First-principles data

AgCuZrS3 (Cmcm, orthorhombic); DFT-r2SCAN (remark: without LO-TO splitting); highest zone-center phonon frequency: 332 cm-1